First-principles data

Nb₃Si (I-4, tetragonal); r²SCAN; elastic modulus c11: 240 GPa; elastic modulus c12: 170 GPa; elastic modulus c13: 135 GPa; elastic modulus c33: 311 GPa; elastic modulus c44: 72.2 GPa; elastic modulus c66: 97.7 GPa